DFT results

- C9H15NO4 (P-1): r²SCAN+rVV10 energy above the convex hull 152 meV atom⁻¹, cohesive energy 4.55 eV per atom, crystallographic density Dx 1.44 g/cm³
- ZrSnF6 (No. 67): r²SCAN+rVV10 energy above the convex hull 7 meV atom⁻¹, cohesive energy 5.31 eV per atom, crystallographic density Dx 4.88 g/cm³, DFT+SOC formation energy -3.463 eV per atom; vs measured: ZrSnF6 (phase not stated): density = 4.21 g/cm³ (298 K)
- WO2F (No. 15): r²SCAN+U energy above the convex hull 60 meV atom⁻¹, crystallographic density Dx 6.59 g/cm³
- Sr2Cu2ZrS5 (No. 12): r2SCAN energy above the convex hull 0.0 meV atom⁻¹, cohesive energy 4.83 eV per atom, crystallographic density Dx 4.44 g/cm³
- Ru(TeO3)2 (No. 14): r2SCAN energy above the convex hull 39 meV atom⁻¹, cohesive energy 4.16 eV per atom, crystallographic density Dx 5.13 g/cm³, DFT+SOC formation energy -1.052 eV per atom
- CsPb2PuBr8 (No. 10): r²SCAN+rVV10 energy above the convex hull 97 meV atom⁻¹, cohesive energy 3.33 eV per atom, crystallographic density Dx 5.16 g/cm³, DFT+SOC formation energy -1.390 eV per atom
- Tl3Mn2Cl7 (No. 139): r²SCAN+U+rVV10 energy above the convex hull 16 meV atom⁻¹, crystallographic density Dx 5.08 g/cm³, DFT+SOC formation energy -1.362 eV per atom
- C15H14InNOS (No. 2): r²SCAN+rVV10 energy above the convex hull 206 meV atom⁻¹, cohesive energy 4.98 eV per atom, crystallographic density Dx 1.86 g/cm³
- In3AsSe6 (No. 2): r²SCAN+rVV10 energy above the convex hull 35 meV atom⁻¹, cohesive energy 3.23 eV per atom, crystallographic density Dx 5.44 g/cm³
- C26H42Si2 (No. 2): r²SCAN+rVV10 energy above the convex hull 172 meV atom⁻¹, cohesive energy 4.44 eV per atom, crystallographic density Dx 1.08 g/cm³
- AcGaOS2 (No. 57): r2SCAN energy above the convex hull 0.0 meV atom⁻¹, cohesive energy 5.22 eV per atom, crystallographic density Dx 6.31 g/cm³, DFT+SOC formation energy -2.196 eV per atom
- PdSeICl (No. 2): r²SCAN+rVV10 energy above the convex hull 31 meV atom⁻¹, cohesive energy 2.87 eV per atom, crystallographic density Dx 5.41 g/cm³, DFT+SOC formation energy -0.388 eV per atom